Sc₂Mg₂Ag₃ (space group #166)
functional: r2SCAN
states at the Fermi level: 0.49 per eV per atom

TiVC₂ (space group #166)
functional: r2SCAN
states at the Fermi level: 0.40 per eV per atom

Mg₂Au₈Zn (space group #71)
functional: r2SCAN
states at the Fermi level: 0.23 per eV per atom

MgZrCo (space group Cmcm)
functional: r2SCAN
states at the Fermi level: 0.62 per eV per atom

AgCu2NiCl6 (space group P-1)
functional: r²SCAN+U
states at the Fermi level: 0.52 per eV per atom

MnNiAu (space group #44)
functional: r2SCAN
states at the Fermi level: 0.32 per eV per atom

BaMoRuP₂ (space group #119)
functional: r2SCAN
states at the Fermi level: 0.60 per eV per atom

ortho-II YBCO6.5
functional: r2SCAN
states at the Fermi level: 0.26 per eV per atom

Cs₂U₂ZrSe₆ (space group #12)
functional: r²SCAN+rVV10
states at the Fermi level: 0.10 per eV per atom

MgIr₂Cu (space group #12)
functional: r2SCAN
states at the Fermi level: 0.74 per eV per atom

CeY₃N₄ (space group #65)
functional: r2SCAN
states at the Fermi level: 0.41 per eV per atom

La4CBi2 (space group I4/mmm)
functional: r²SCAN+rVV10
states at the Fermi level: 0.78 per eV per atom